Computed values

Q: What does r2SCAN with HSE06 band edges give for a Co_Ga center in chalcopyrite silver gallium sulfide (defect formation energy minimized over growth conditions)?
A: The ΔE_f(q = +2) with the Fermi energy at the VBM is 0.73 eV, the ΔE_f(q = +1) with the Fermi energy at the VBM is 0.84 eV, the ΔE_f(q = 0) with the Fermi energy at the VBM is 0.68 eV, the ΔE_f(q = -1) with the Fermi energy at the VBM is 1.57 eV and the ΔE_f(q = -2) with the Fermi energy at the VBM is 4.47 eV.

Task: estimate the r2SCAN result for alpha-potassium nitrate (#62).
Answer: linear pressure coefficient of E_g -34.2 meV/GPa, calculated band-gap deformation potential dE_g/d ln V 0.63 eV, calculated V(∂E_g^dir/∂V) 0.60 eV and hydrostatic bulk modulus 18.6 GPa

Q: What does r2SCAN give for orthorhombic SrAg2VS4 (#23)?
A: The mean Bader effective charge Q_B of Ag is 0.42 e, the mean Bader effective charge Q_B of Sr is 1.59 e, the mean Bader effective charge Q_B of V is 1.56 e and the mean Bader effective charge Q_B of S is -1.00 e.

Q: What does r2SCAN give for tetragonal AgIn3Sb2Te2 (#115)?
A: The r²SCAN bandgap excluding SOC is 0.12 eV.

Q: What does r2SCAN give for the Te 3d XPS peak of monoclinic Te (tellurium) (#12) (reference: NiTe2, in space group 164)?
A: The BE relative to E_F is 572.77 eV, the core-level shift (CLS) is 0.15 eV, the initial-state BE shift is 0.24 eV and the relaxation contribution to the binding energy shift is -0.09 eV.

Q: What does HSE06 give for the triclinic Sn2H3CPO3Cl2 (0 1 0) surface (#2) (outermost layer H, subsurface H, HC and SnPOCl, from the bulk band edges)?
A: The surface ionization potential (IP) is 6.2 eV.

Q: What does r2SCAN+U give for triclinic ZnNiP2O7 (#2)?
A: The C24 is -1.8 GPa, the C25 is 12.2 GPa, the C26 is 0.9 GPa, the C34 is 2.7 GPa, the C35 is 20.6 GPa and the C36 is -4.8 GPa.

Task: estimate the r2SCAN+rVV10 result for the monoclinic FeTaTe3 (2 0 -1) surface (#11) (outermost layer Te, subsurface Ta, Te and Fe).
Answer: m_loc of the uppermost Ta sites 0.26 Bohr magnetons and m_loc of the uppermost Fe sites 2.82 Bohr magnetons